Calculated properties

According to PBEsol, triclinic Ga2Al2S2Te3Se in P1 has a cell volume V of 270.9 Å³, a number of formula units Z of 1 and a volume per atom of 27.09 Å³.

According to PBE+D3(BJ), trigonal WSSe in P3m1 has a unit cell volume of 223.1 Å³ and a number of atoms in the cell of 12.

At the MACE-MPA-0 (machine-learned potential) level, rhombohedral SiGe4 in R-3m shows a conventional cell volume (hexagonal axes) of 681.0 Å³ and a number of formula units Z of 6.

At the r2SCAN level, Hf9GaGe4 in I4/mcm shows a unit cell volume of 1075 Å³ and a number of formula units Z of 4.

At the MACE-MPA-0 (machine-learned potential) level, GaAlAs2 in Pmc21 shows a unit cell volume (8 atoms) of 189.2 Å³.

At the PBE level, Ga4P3As in P-4m2 shows a volume of the unit cell of 172.2 Å³ and a number of formula units Z of 1.

According to r2SCAN, triclinic Ag3IrO4 in P-1 has a cell volume of 219.4 Å³ and a number of formula units Z of 2.

According to r2SCAN, BaTcO3 in Pm-3m has a volume of the conventional unit cell of 65.85 Å³ and a number of atoms in the cell of 5.

At the r2SCAN+rVV10 level, orthorhombic NiMnF8 in P21212 shows a volume of the conventional unit cell (20 atoms) of 215.6 Å³.

According to SevenNet-0 (machine-learned potential), trigonal Ce2YScO6 in P3m1 has a conventional cell volume (10 atoms) of 140.8 Å³ and a volume per atom of 14.08 Å³.

At the r2SCAN+rVV10 level, V2Co2GaSb in I-42d shows a cell volume V (Z = 4) of 353.5 Å³ and a volume per atom of 14.73 Å³.

At the r2SCAN+U level, monoclinic CoAl4B2O10 in P21/c shows a cell volume of 283.9 Å³ and a number of formula units Z of 2.